monoclinic TlCuMnTeSe2 (P21/m) was studied in DFT (r2SCAN), where its plasma energy equals 2.29 eV, its r.m.s. Fermi speed equals 3.69 ×10⁵ m/s, its ρ_0 × λ equals 37.1 ×10⁻¹⁶ Ω m², its minimum plasma frequency equals 1.63 eV, its maximum Drude plasma frequency equals 3.01 eV and its ρλ product along the best axis equals 21.7 ×10⁻¹⁶ Ω m².

trigonal Sr3Mn2AlO9 (P-3m1) was studied in r2SCAN+U, where its plasma energy equals 1.39 eV, its r.m.s. Fermi speed equals 1.74 ×10⁵ m/s, its ρ_0 × λ equals 45.7 ×10⁻¹⁶ Ω m², its minimum plasma frequency equals 0.58 eV, its maximum Drude plasma frequency equals 1.65 eV and its ρλ product along the best axis equals 32.4 ×10⁻¹⁶ Ω m².

tetragonal MgPd9Ga2 (P4/mmm) was studied in DFT (r2SCAN), where its plasma energy equals 4.44 eV, its r.m.s. Fermi speed equals 3.58 ×10⁵ m/s, its ρ_0 × λ equals 10.3 ×10⁻¹⁶ Ω m², its minimum plasma frequency equals 4.07 eV, its maximum Drude plasma frequency equals 4.62 eV and its ρλ product along the best axis equals 9.75 ×10⁻¹⁶ Ω m².

monoclinic Sr3Ag4In2 (C2/m) was studied in DFT (r2SCAN), where its plasma energy equals 3.14 eV, its r.m.s. Fermi speed equals 4.16 ×10⁵ m/s, its ρ_0 × λ equals 23.9 ×10⁻¹⁶ Ω m², its minimum plasma frequency equals 2.52 eV, its maximum Drude plasma frequency equals 3.92 eV and its ρλ product along the best axis equals 16.4 ×10⁻¹⁶ Ω m².

orthorhombic Ti2NbP (Pnma) was studied in DFT (r2SCAN), where its plasma energy equals 2.41 eV, its r.m.s. Fermi speed equals 2.42 ×10⁵ m/s, its ρ_0 × λ equals 21.7 ×10⁻¹⁶ Ω m², its minimum plasma frequency equals 2.38 eV, its maximum Drude plasma frequency equals 2.42 eV and its ρλ product along the best axis equals 21.0 ×10⁻¹⁶ Ω m².

niccolite (nickel monoarsenide) was studied in DFT (r2SCAN), where its plasma energy equals 6.69 eV, its r.m.s. Fermi speed equals 7.31 ×10⁵ m/s, its ρ_0 × λ equals 8.47 ×10⁻¹⁶ Ω m², its minimum plasma frequency equals 6.54 eV, its maximum Drude plasma frequency equals 6.99 eV and its ρλ product along the best axis equals 7.77 ×10⁻¹⁶ Ω m².

tetragonal Sr2PtCu3Ga4 (P-4m2) was studied in DFT (r2SCAN), where its plasma energy equals 5.26 eV, its r.m.s. Fermi speed equals 6.69 ×10⁵ m/s, its ρ_0 × λ equals 12.5 ×10⁻¹⁶ Ω m², its minimum plasma frequency equals 3.60 eV, its maximum Drude plasma frequency equals 5.91 eV and its ρλ product along the best axis equals 9.70 ×10⁻¹⁶ Ω m².

Ti2MoZn (P4/mmm) was studied in DFT (r2SCAN), where its plasma energy equals 4.52 eV, its r.m.s. Fermi speed equals 3.55 ×10⁵ m/s, its ρ_0 × λ equals 9.12 ×10⁻¹⁶ Ω m², its minimum plasma frequency equals 3.96 eV, its maximum Drude plasma frequency equals 5.46 eV and its ρλ product along the best axis equals 6.31 ×10⁻¹⁶ Ω m².